Simulation summary

crystal; space group; method; remark; result
Ti4TcSi2B; No. 46; r²SCAN; -; "volume of the conventional unit cell 443.8 Å³; number of formula units Z 4"
Ce2U4Co9B4; No. 191; r²SCAN; -; volume of the conventional unit cell (19 atoms) 244.7 Å³
TiTaNbO4N2; No. 2; r²SCAN; -; "volume of the conventional unit cell 373.3 Å³; number of formula units Z 4"
HfZr2WC4; No. 166; r²SCAN; -; volume of the conventional unit cell (hexagonal axes, 24 atoms) 290.9 Å³
GdCd4O(BO3)3; Cm; r2SCAN+D4; -; "volume of the conventional unit cell 429.1 Å³; number of formula units Z 2; volume per atom 11.92 Å³"
Ir2PtAl3; P4/mmm; TPSS; -; volume of the conventional unit cell (6 atoms) 83.72 Å³
TaVW2; No. 47; GGA-PBEsol; -; volume of the conventional unit cell (Z = 1) 61.93 Å³
AlBN2; R3m; PW91; -; volume of the conventional unit cell (hexagonal axes, Z = 3) 100.3 Å³
Ag2CoCrF7; No. 74; PBE+U; -; "volume of the conventional unit cell 615.1 Å³; number of formula units Z 4"
Ga3Bi; No. 221; r²SCAN; -; "volume of the conventional unit cell 90.20 Å³; number of formula units Z 1"
α-LiAlSi2O6; -; r²SCAN; -; "volume of the conventional unit cell (Z = 4) 389.6 Å³; volume per atom 9.740 Å³"
TiIr2NiSi4; No. 6; SevenNet-l3i5 (machine-learned potential); doubtful: it relaxed to a cell whose proportions differ from the given one's by over 8%; volume of the conventional unit cell (Z = 1) 112.7 Å³
Ge6S3Se2Te; No. 123; GGA-PBE; -; "volume of the conventional unit cell 267.6 Å³; number of atoms in the cell 12; volume per atom 22.30 Å³"
La3Ag2Al; No. 123; r²SCAN; -; "volume of the conventional unit cell 166.4 Å³; number of atoms in the cell 6"
Mg3Cu4In; No. 139; GGA-PBEsol; -; "volume of the conventional unit cell 243.3 Å³; number of atoms in the cell 16; volume per atom 15.21 Å³"
RuGa2; No. 180; GGA-PBE; -; "volume of the conventional unit cell 130.0 Å³; number of atoms in the cell 9"